DFT results

Compound & Theory & Remark & Harmonic heat capacity at 500 K [J g⁻¹ K⁻¹] & Harmonic heat capacity at 600 K [J g⁻¹ K⁻¹] \\
\hline
amorphous Ti48La32Nb20 oxide & r2SCAN+rVV10 & a learned potential made the glass & 0.559 & 0.578 \\
amorphous 52SnO$_2$–28ZnO–20GeO$_2$ (mol%) & r2SCAN+rVV10 & a learned potential made the glass & 0.494 & 0.511 \\